DFT results

formula  space group  case  method  result  measured
In5Ga2AlN8  P3m1  Zn substituting for In (site 1 of 5), 1 in 20  r2SCAN  lattice parameter a 3.379 Å; unit cell dimension c 22.21 Å; average nearest-neighbor distance at the 4-coordinate dopant site 2.036 Å; relative change in mean atomic volume -0.949 %  -
MoSi2-type Hf2Cu  -  -  HSEsol  lattice parameter a 3.143 Å; unit cell dimension c 11.181 Å  a = 3.164, c = 11.153 Å (C11b)